[r2SCAN] PuZnPN (R3̄m): calculated energy gap E_g in the insulating spin channel = 1.45 eV
[r2SCAN + spin-orbit coupling] Ag₂CoCr₂S₆ (C2/m): Co orbital moment for magnetization along the b axis = 0.000 μB
[r2SCAN+rVV10] amorphous Ge–Se–S (29 at.% Ge, 46 at.% Se and 25 at.% S) (remark: a learned potential made the glass): mass density ρ_m = 3.60 g/cm3
[r2SCAN+rVV10] hexagonal carbon (0001)/hexagonal copper(II) sulfide (0001) interface: d_min (film–substrate) = 3.01 Å
[r2SCAN] diiridium trisulfide (R3̄c): highest polar LO phonon frequency = 404 cm⁻¹
[LDA] NbIrCo₂ (P4/mmm), (110)-plane biaxial strain: -0.8%: V/N = 12 Å³/atom
[HSE06] Rb₃Ce₃ThSe₈ (R3̄m): calculated smallest direct gap = 3.02 eV
[r2SCAN] LaCuAl₆ (P4/mmm): N(E) within ~0.2 eV of E_F = 0.267 states/eV per atom
[PET-OMat-S (machine-learned potential)] SrWS₄ (I4₁/a): V/N = 27 Å³/atom
[r2SCAN] Ag₂Au₂Sn (P4/mbm): Ag 4d projected DOS at the Fermi level (states/eV per Ag atom) = 0.047, Au 5d projected DOS at the Fermi level (states/eV per Au atom) = 0.065, Sn 5s projected DOS at the Fermi level (states/eV per Sn atom) = 0.079, Sn 5p projected DOS at the Fermi level (states/eV per Sn atom) = 0.56
[r2SCAN with HSE06 band edges] Rb₂NaHoF₆ (I4/m), sodium antisite on the rubidium site (Na_Rb): zero-phonon energy for electron capture at a centre of charge +1 = 6.77 eV, relaxation energy E_rel (electron capture, initial charge +1) = 3.14 eV, E_em (radiative e⁻ capture, initial charge +1) = 3.63 eV, PL band width W(300 K) for electron capture by the +1 state = 1.06 eV
[r2SCAN] Sr₄Ti₃Nb₂O₁₅ (R3̄m): Bader volume averaged over Sr sites = 15.6 Å^3, Bader volume averaged over Ti sites = 6.7 Å^3, Bader volume averaged over Nb sites = 8.7 Å^3, Bader volume averaged over O sites = 13.4 Å^3
[HSE06+D3] β-gallium monosulfide (P6₃/mmc): calculated energy band gap = 2.2 eV; vs experiment: band gap = 2.5 eV
[r2SCAN+rVV10] Im-3m Fe(100) on I4/mmm Ba2ZnN2(001): d_min (film–substrate) = 1.91 Å, interface dipole Δ = 2.87 eV
[r2SCAN] NaErO₂ (R3̄m): vibrational Helmholtz free energy at 50 K = 52 meV per atom, vibrational Helmholtz free energy at 100 K = 50 meV per atom, vibrational Helmholtz free energy at 200 K = 39 meV per atom, vibrational Helmholtz free energy at 298 K = 19 meV per atom, vibrational Helmholtz free energy at 600 K = -81 meV per atom, vibrational Helmholtz free energy at 1000 K = -271 meV per atom
[r2SCAN+rVV10] tetragonal indium (101)/tetragonal niobium dioxide (100) interface (remark: this method failed a lab check: work of separation): work of separation = 0.592 J/m²